Simulation summary

We ran r²SCAN on Ca2Ni3PtSn4 (space group P-4m2) and found that its volume of the conventional unit cell is 202.6 Å³, its number of formula units Z is 1 and its volume per atom is 20.26 Å³.

When YN (space group P63/mmc) is calculated with PET-MAD-S 1.6 (machine-learned potential), the volume of the conventional unit cell (4 atoms) is 68.67 Å³.

We ran PBEsol on Mn4NiC2As (space group P-6m2) and found that its volume of the conventional unit cell (Z = 1) is 83.37 Å³.

We ran rev-vdW-DF2 on AlIn3Se4 (space group Cm) and found that its volume of the conventional unit cell (16 atoms) is 457.5 Å³ and its volume per atom is 28.59 Å³.

When Zn3S2Se (space group P-4m2) is calculated with PBEsol, the volume of the conventional unit cell (Z = 2) is 243.1 Å³ and the volume per atom is 20.25 Å³.

When Mg2Bi2AsP (space group C2) is calculated with SCAN+rVV10, the volume of the conventional unit cell is 318.8 Å³, the number of atoms in the cell is 12 and the volume per atom is 26.56 Å³.

We ran r²SCAN+rVV10 on 2H-PbI2 and found that its volume of the conventional unit cell (3 atoms) is 127.0 Å³.

We ran HSE06 on AgAlSnS4 (space group I-4) and found that its volume of the conventional unit cell is 341.2 Å³ and its number of atoms in the cell is 14.

We ran r²SCAN+rVV10 on LiAgGa2Te4 (space group I-4) and found that its volume of the conventional unit cell is 476.0 Å³ and its number of atoms in the cell is 16.

When AgIn3Ga2S4Se4 (space group P-4) is calculated with BLYP, the volume of the conventional unit cell (14 atoms) is 407.0 Å³ and the volume per atom is 29.07 Å³.

We ran OFR2 on fluorite-type AuIn2 and found that its volume of the conventional unit cell is 279.4 Å³ and its number of atoms in the cell is 12.

We ran LDA on KAuH2 (space group R-3m) (remark: doubtful: it relaxed to a cell whose proportions differ from the given one's by over 8%) and found that its volume of the conventional unit cell (hexagonal axes, 12 atoms) is 216.8 Å³.